Computed values

According to r2SCAN+rVV10 with HSE06 band edges, the tetragonal CuGaSe$_{2}$ (110)/β-Ba$_{2}$TiO$_{4}$ (10-1) interface has a band offset VBM(CuGaSe$_{2}$) − VBM(Ba$_{2}$TiO$_{4}$) of 3.05 eV and a band offset CBM(CuGaSe$_{2}$) − CBM(Ba$_{2}$TiO$_{4}$) of -1.35 eV.
At the DFT-r2SCAN level, Na5Er4Si4O16F in I-4 (remark: signs depend on the cell's orientation) shows an electronic term of the EO tensor element r$_{63}$ of 0.00 pm/V, an electronic term of the EO tensor element r$_{41}$ of 0.00 pm/V and an electronic term of the EO tensor element r$_{51}$ of 0.04 pm/V.
According to r2SCAN+rVV10, Mg2In2Te5 in C2 has a volume per atom of 34.9 Å^3/atom.
At the DFT-r2SCAN level, Y3Pd3Al8 in Immm shows a bare intraband plasma frequency ħω_p of 3.14 eV, a minimum unscreened plasma energy over polarizations of 2.74 eV, a lowest plasmon frequency of 14.44 eV, a LSPR quality factor −ε′/ε″ (λ = 633 nm) of 0.24, a solar absorptance α$_{s}$ (opaque) of 41 % and a T$_{lum}$ (film thickness 10 nm) of 24 %.
According to r2SCAN+rVV10, NaInTe$_{2}$ in I4/mcm has a distance to the convex hull of 0.0 meV/atom, a crystal binding energy relative to isolated atoms of 2.93 eV per atom, a volumetric mass density of 5.29 g/cm3 and a formation energy with SOC of -0.725 eV per atom.
According to r2SCAN+U shifted to the HSE06 gap, Co6OF11 in C2 has a long-wavelength refractive index of 1.68, an electronic dielectric constant of 2.82, a refractive index at 589 nm of 1.75, a double refraction at long wavelengths of 0.244, a Δn(589 nm) of 0.360 and an Abbe's number of 8.4.
According to DFT-HSE06, MgCdBe2Se4 in I-42m has a calculated lowest direct bandgap of 3.21 eV.
According to r2SCAN + SOC, n-type carriers in Mg$_{2}$TiSnO$_{6}$ in R3 has a Seebeck coefficient α for a doping density of 1e+18/cm³ at 300 K of -666 uV/K, a Seebeck coefficient α for a doping density of 1e+19/cm³ at 300 K of -468 uV/K, a Seebeck coefficient α for a doping density of 1e+20/cm³ at 300 K of -274 uV/K and a Seebeck coefficient α for a doping density of 1e+21/cm³ at 300 K of -110 uV/K.
According to DFT-r2SCAN, KTlSb$_{2}$O$_{4}$ in C2 has a volume per atom of 20.4 Å^3/atom.
According to r2SCAN+rVV10, amorphous SiO$_{1.634}$N$_{0.244}$ (remark: a learned potential made the glass) has a Cahill–Pohl κ$_{min}$ at 300 K of 1.2 W m⁻¹ K⁻¹, a high-temperature limit of the Cahill-Pohl minimum thermal conductivity of 1.4 W m⁻¹ K⁻¹, a v$_{L}$ of 6.78 km/s and a transverse sound velocity of 4.00 km/s.
At the r2SCAN+rVV10 level, Ba$_{2}$CaAg$_{3}$Sb$_{4}$ in P-4m2 shows a bare intraband plasma frequency ħω_p of 3.98 eV, a minimum unscreened plasma energy over polarizations of 0.18 eV, a lowest plasmon frequency of 11.13 eV, a solar absorptance α$_{s}$ (opaque) of 55 %, a T$_{lum}$ (film thickness 10 nm) of 35 % and a width of the energy range where the principal components of Re ε differ in sign of 0.92 eV.
At the r2SCAN with HSE06 band edges level, an O-site vacancy (VO) in SrWO$_{4}$ in P4/nbm (in the growth that favours it most) shows an energy of formation for net charge +2 with the electron chemical potential at the VBM of -4.23 eV, an energy of formation for net charge +1 with the electron chemical potential at the VBM of -1.40 eV, an energy of formation for net charge 0 with the electron chemical potential at the VBM of 2.17 eV and an energy of formation for net charge -1 with the electron chemical potential at the VBM of 7.35 eV.
At the r2SCAN+rVV10 level, Sc$_{6}$SnSb$_{5}$ in C2/m shows a G-modulus of 34.1 GPa, a modulus of elasticity of 88.2 GPa, a transverse contraction ratio of 0.29, a volumetric mass density of 5.48 g/cm3, a bulk modulus of 71.4 GPa and an elastic anisotropy (universal index) of 2.1.
At the DFT-r2SCAN level, W$_{2}$C in Pbcn shows a highest lattice vibrational frequency of 734 1/cm, an arithmetic mean of the phonon frequencies of 317 1/cm, a T$_{D}$ derived from the average phonon frequency of 609 K, a largest gap in the phonon spectrum of 381 1/cm, a vibrational energy at 0 K of 59.0 meV/atom and a gravimetric heat capacity at constant volume (298 K) of 0.155 J/(g K). Experimentally, W2C (phase not stated) has a Debye temperature of 330 K.
According to DFT-r2SCAN, Al$_{2}$TeS$_{2}$ in I4$_{1}$md has a r2SCAN band gap without spin-orbit coupling of 3.11 eV.
At the DFT-HSE06 level, Sr$_{2}$Ag(PO$_{4}$)$_{2}$ in C2/m shows a calculated E$_{g}$ of 2.20 eV.
According to r2SCAN with HSE06 band edges, TiGe$_{2}$/Ge (111) has a φ$_{Bn}$ of 0.60 eV and a φ$_{Bp}$ of 0.05 eV.
At the r2SCAN+U level, KMn$_{2}$O(HPO$_{4}$)(PO$_{4}$) in P2$_{1}$/m shows a Curie temperature of 65 K, a magnetic ordering temperature in the mean-field approximation of 159 K, a Curie–Weiss θ of 156 K, a spin wave (SW) bandwidth W$_{SW}$ of 35 meV, a spin wave stiffness D of 26 meV Å² and an exchange stiffness constant of 0.45 pJ/m.
According to HSEsol, ordered Mg$_{0.75}$Zn$_{0.25}$Te in P-43m has a volume per atom of 31.8 Å^3/atom.
According to MS-PBEl, MnCu$_{2}$TeO$_{6}$ in R3 has a magnetic moment per atom of 0.33 μB/atom.
At the DFT-r2SCAN level, the (100) surface of Tb3MnB7 in Cmcm (ending in Tb3MnB7 over Tb3MnB7) shows a γ$_{surf}$ of 2.22 J/m².
According to DFT-HSE06, a Cl–Nb defect pair (ClO–NbZr) in baddeleyite (ZrO$_{2}$) (remark: the host may rearrange around Cl_O(+3)) has a pair binding energy (($\mathrm{Cl_{O}}$-$\mathrm{Nb_{Zr}}$)$^{4+}$ from $\mathrm{Cl_{O}}^{3+}$ + $\mathrm{Nb_{Zr}}^{1+}$, positive if bound) of -0.45 eV.
At the HSE06 + SOC level, p-type carriers in In$_{5}$SnSb$_{3}$Te in P1 shows a Seebeck coefficient α for a doping density of 1e+18/cm³ at 300 K of 335 uV/K, a Seebeck coefficient α for a doping density of 1e+19/cm³ at 300 K of 221 uV/K, a Seebeck coefficient α for a doping density of 1e+20/cm³ at 300 K of 77 uV/K and a Seebeck coefficient α for a doping density of 1e+21/cm³ at 300 K of 25 uV/K.
At the DFT-r2SCAN level, MnFe$_{3}$Co$_{3}$Pt in Pmm2 (+2.4% biaxial strain in the (010) plane) shows an a-axis lattice constant of 2.925 Å, a unit cell dimension b of 4.098 Å, a c of 8.456 Å, a volumetric mass density of 9.736 g/cm3, a ⟨d$_{NN}$⟩ of 2.493 Å and a distance from cobalt to the closest atom in its first coordination shell of 2.418 Å.